First-principles data

Cr<sub>2</sub>(PO<sub>4</sub>)Br (space group #14) | r2SCAN+U and HSE06 | wavenumber of the most intense infrared band: 931 cm⁻¹ | intensity of the strongest infrared line: 888 km/mol | total IR intensity: 4945 km/mol | ω<sub>LO</sub>,max: 1222 cm⁻¹
Y<sub>3</sub>AlSe<sub>6</sub> (space group #36) | r2SCAN+rVV10 and r2SCAN | wavenumber of the most intense infrared band: 379 cm⁻¹ | intensity of the strongest infrared line: 396 km/mol | total IR intensity: 3260 km/mol | ω<sub>LO</sub>,max: 397 cm⁻¹
SrCoF<sub>4</sub> (space group #88) | r2SCAN+U and HSE06 | wavenumber of the most intense infrared band: 421 cm⁻¹ | intensity of the strongest infrared line: 481 km/mol | total IR intensity: 1296 km/mol | ω<sub>LO</sub>,max: 511 cm⁻¹
Suzuki-type Li<sub>6</sub>VCl<sub>8</sub> | r2SCAN+U and HSE06 | wavenumber of the most intense infrared band: 187 cm⁻¹ | intensity of the strongest infrared line: 2592 km/mol | total IR intensity: 4480 km/mol | ω<sub>LO</sub>,max: 372 cm⁻¹
K2B6H6 (space group Fm-3m) | r2SCAN | wavenumber of the most intense infrared band: 2548 cm⁻¹ | intensity of the strongest infrared line: 1372 km/mol | total IR intensity: 1804 km/mol | ω<sub>LO</sub>,max: 2558 cm⁻¹
Sr<sub>2</sub>MnGe<sub>2</sub>O<sub>7</sub> melilite | r2SCAN+U and HSE06 | wavenumber of the most intense infrared band: 309 cm⁻¹ | intensity of the strongest infrared line: 1296 km/mol | total IR intensity: 5889 km/mol | ω<sub>LO</sub>,max: 867 cm⁻¹
Ti6O11(OH)2 (space group C2/m) | r2SCAN | wavenumber of the most intense infrared band: 430 cm⁻¹ | intensity of the strongest infrared line: 9250 km/mol | total IR intensity: 38453 km/mol | ω<sub>LO</sub>,max: 3595 cm⁻¹
Ca<sub>5</sub>Zr<sub>3</sub>F<sub>22</sub> (space group #18) | r2SCAN | wavenumber of the most intense infrared band: 450 cm⁻¹ | intensity of the strongest infrared line: 605 km/mol | total IR intensity: 10429 km/mol | ω<sub>LO</sub>,max: 604 cm⁻¹
SrSnVO<sub>5</sub> (space group #15) | r2SCAN+U and HSE06 | wavenumber of the most intense infrared band: 705 cm⁻¹ | intensity of the strongest infrared line: 1367 km/mol | total IR intensity: 7193 km/mol | ω<sub>LO</sub>,max: 841 cm⁻¹
Mg2InWO6 (space group P1) | r2SCAN+U and HSE06 | wavenumber of the most intense infrared band: 463 cm⁻¹ | intensity of the strongest infrared line: 1172 km/mol | total IR intensity: 8784 km/mol | ω<sub>LO</sub>,max: 809 cm⁻¹
AuBr (space group P42/ncm) | r2SCAN+rVV10 and r2SCAN | wavenumber of the most intense infrared band: 181 cm⁻¹ | intensity of the strongest infrared line: 13.2 km/mol | total IR intensity: 37.7 km/mol | ω<sub>LO</sub>,max: 239 cm⁻¹
Cd<sub>3</sub>ZnSe<sub>4</sub> (space group #215) | r2SCAN+rVV10 and r2SCAN | wavenumber of the most intense infrared band: 174 cm⁻¹ | intensity of the strongest infrared line: 890 km/mol | total IR intensity: 1304 km/mol | ω<sub>LO</sub>,max: 221 cm⁻¹
CdGaSbSe (space group R3m) | r2SCAN+rVV10 and r2SCAN | wavenumber of the most intense infrared band: 226 cm⁻¹ | intensity of the strongest infrared line: 193 km/mol | total IR intensity: 635 km/mol | ω<sub>LO</sub>,max: 247 cm⁻¹
LiNbO<sub>2</sub> (space group #160) | r2SCAN | wavenumber of the most intense infrared band: 448 cm⁻¹ | intensity of the strongest infrared line: 1076 km/mol | total IR intensity: 2060 km/mol | ω<sub>LO</sub>,max: 729 cm⁻¹
SrCoRuO5 (space group C2/c) | r2SCAN+U and HSE06 | wavenumber of the most intense infrared band: 523 cm⁻¹ | intensity of the strongest infrared line: 2934 km/mol | total IR intensity: 15348 km/mol | ω<sub>LO</sub>,max: 784 cm⁻¹
CuInSiS<sub>4</sub> (space group #82) | r2SCAN | wavenumber of the most intense infrared band: 521 cm⁻¹ | intensity of the strongest infrared line: 847 km/mol | total IR intensity: 2309 km/mol | ω<sub>LO</sub>,max: 543 cm⁻¹
Cr1 O8 Ru1 Sr4 (space group #65) | r2SCAN+U and HSE06 | wavenumber of the most intense infrared band: 630 cm⁻¹ | intensity of the strongest infrared line: 2891 km/mol | total IR intensity: 14421 km/mol | ω<sub>LO</sub>,max: 763 cm⁻¹
Ga<sub>4</sub>AlSb<sub>5</sub> (space group #160) | r2SCAN+rVV10 and r2SCAN | wavenumber of the most intense infrared band: 224 cm⁻¹ | intensity of the strongest infrared line: 462 km/mol | total IR intensity: 1204 km/mol | ω<sub>LO</sub>,max: 332 cm⁻¹
BaGaSbS4 (space group P21/m) | r2SCAN+rVV10 and r2SCAN | wavenumber of the most intense infrared band: 273 cm⁻¹ | intensity of the strongest infrared line: 431 km/mol | total IR intensity: 2490 km/mol | ω<sub>LO</sub>,max: 419 cm⁻¹
Sr<sub>2</sub>MgP<sub>2</sub> (space group #72) | r2SCAN+rVV10 and r2SCAN | wavenumber of the most intense infrared band: 285 cm⁻¹ | intensity of the strongest infrared line: 587 km/mol | total IR intensity: 2575 km/mol | ω<sub>LO</sub>,max: 369 cm⁻¹
CuSeO<sub>4</sub>·H<sub>2</sub>O (space group #2) | r2SCAN and HSE06 | wavenumber of the most intense infrared band: 3255 cm⁻¹ | intensity of the strongest infrared line: 1896 km/mol | total IR intensity: 6689 km/mol | ω<sub>LO</sub>,max: 3546 cm⁻¹
BiInAl<sub>2</sub>S<sub>6</sub> (space group #15) | r2SCAN | wavenumber of the most intense infrared band: 384 cm⁻¹ | intensity of the strongest infrared line: 1741 km/mol | total IR intensity: 6144 km/mol | ω<sub>LO</sub>,max: 497 cm⁻¹
Sr<sub>5</sub>CaAl<sub>2</sub>O<sub>8</sub>F<sub>2</sub> (space group #42) | r2SCAN | wavenumber of the most intense infrared band: 756 cm⁻¹ | intensity of the strongest infrared line: 1473 km/mol | total IR intensity: 9876 km/mol | ω<sub>LO</sub>,max: 832 cm⁻¹
CaV<sub>2</sub>O<sub>6</sub> (space group #12) | r2SCAN | wavenumber of the most intense infrared band: 789 cm⁻¹ | intensity of the strongest infrared line: 2953 km/mol | total IR intensity: 11869 km/mol | ω<sub>LO</sub>,max: 984 cm⁻¹